Calculated properties

Ti4RhPt3 in Pm by r2SCAN meta-GGA (remark: metallic, and in good metals electrons carry most of the heat) -> K/μ 2.92, vl 4.80 km/s, S-wave velocity VS 2.33 km/s, mean sound speed 2.61 km/s, Debye characteristic temperature 310 K, minimum lattice contribution to the thermal conductivity 0.83 W/mK
Sc2ZrNi3Al3 in Amm2 by r2SCAN meta-GGA (remark: metallic, and in good metals electrons carry most of the heat) -> K/μ 2.32, vl 6.24 km/s, S-wave velocity VS 3.27 km/s, mean sound speed 3.65 km/s, Debye characteristic temperature 434 K, minimum lattice contribution to the thermal conductivity 1.1 W/mK
Y2CuZn7 in P-4m2 by r2SCAN meta-GGA (remark: metallic, and in good metals electrons carry most of the heat) -> K/μ 3.85, vl 4.22 km/s, S-wave velocity VS 1.85 km/s, mean sound speed 2.09 km/s, Debye characteristic temperature 240 K, minimum lattice contribution to the thermal conductivity 0.66 W/mK
Ti2Cd in I4/mmm by r2SCAN meta-GGA (remark: metallic, and in good metals electrons carry most of the heat) -> K/μ 2.64, vl 4.85 km/s, S-wave velocity VS 2.43 km/s, mean sound speed 2.73 km/s, Debye characteristic temperature 309 K, minimum lattice contribution to the thermal conductivity 0.78 W/mK
Cu6Fe2SnS8 in P-4m2 by r2SCAN meta-GGA -> K/μ 2.36, vl 5.03 km/s, S-wave velocity VS 2.62 km/s, mean sound speed 2.93 km/s, Debye characteristic temperature 333 K, minimum lattice contribution to the thermal conductivity 0.83 W/mK
CaMn2Sb2 in P-3m1 by r2SCAN+rVV10 -> K/μ 1.74, vl 4.12 km/s, S-wave velocity VS 2.35 km/s, mean sound speed 2.61 km/s, Debye characteristic temperature 263 K, minimum lattice contribution to the thermal conductivity 0.56 W/mK
NaLi2BO3 in P21/c by r2SCAN meta-GGA -> K/μ 1.80, vl 7.16 km/s, S-wave velocity VS 4.04 km/s, mean sound speed 4.50 km/s, Debye characteristic temperature 629 K, minimum lattice contribution to the thermal conductivity 1.9 W/mK
ZnMnGa4Se8 in P-4 by r2SCAN+rVV10 -> K/μ 1.77, vl 3.92 km/s, S-wave velocity VS 2.23 km/s, mean sound speed 2.48 km/s, Debye characteristic temperature 255 K, minimum lattice contribution to the thermal conductivity 0.56 W/mK
Fe3Ni5 in Cmmm by r2SCAN meta-GGA (remark: metallic, and in good metals electrons carry most of the heat) -> K/μ 2.17, vl 6.12 km/s, S-wave velocity VS 3.27 km/s, mean sound speed 3.65 km/s, Debye characteristic temperature 489 K, minimum lattice contribution to the thermal conductivity 1.4 W/mK
Y4Ag2AuGa in R-3m by r2SCAN meta-GGA (remark: metallic, and in good metals electrons carry most of the heat) -> K/μ 2.58, vl 3.98 km/s, S-wave velocity VS 2.01 km/s, mean sound speed 2.26 km/s, Debye characteristic temperature 235 K, minimum lattice contribution to the thermal conductivity 0.55 W/mK
VRuIr2 in P4/mmm by r2SCAN meta-GGA (remark: metallic, and in good metals electrons carry most of the heat) -> K/μ 1.70, vl 6.05 km/s, S-wave velocity VS 3.48 km/s, mean sound speed 3.86 km/s, Debye characteristic temperature 481 K, minimum lattice contribution to the thermal conductivity 1.3 W/mK
VMnFeSi in F-43m by r2SCAN meta-GGA -> K/μ 1.61, vl 8.39 km/s, S-wave velocity VS 4.89 km/s, mean sound speed 5.43 km/s, Debye characteristic temperature 729 K, minimum lattice contribution to the thermal conductivity 2.1 W/mK
Ba2HfTe4 in P21/m by r2SCAN+rVV10 -> K/μ 3.13, vl 2.49 km/s, S-wave velocity VS 1.18 km/s, mean sound speed 1.32 km/s, Debye characteristic temperature 116 K, minimum lattice contribution to the thermal conductivity 0.23 W/mK
BaAu4Sn12 in Im-3 by r2SCAN meta-GGA (remark: metallic, and in good metals electrons carry most of the heat) -> K/μ 2.46, vl 3.46 km/s, S-wave velocity VS 1.77 km/s, mean sound speed 1.99 km/s, Debye characteristic temperature 198 K, minimum lattice contribution to the thermal conductivity 0.44 W/mK
AgS2 in Cc by r2SCAN meta-GGA -> K/μ 3.02, vl 3.31 km/s, S-wave velocity VS 1.59 km/s, mean sound speed 1.79 km/s, Debye characteristic temperature 191 K, minimum lattice contribution to the thermal conductivity 0.46 W/mK
C16H12CoN8 in P-1 by r2SCAN+rVV10 -> K/μ 3.01, vl 4.25 km/s, S-wave velocity VS 2.04 km/s, mean sound speed 2.30 km/s, Debye characteristic temperature 312 K, minimum lattice contribution to the thermal conductivity 0.97 W/mK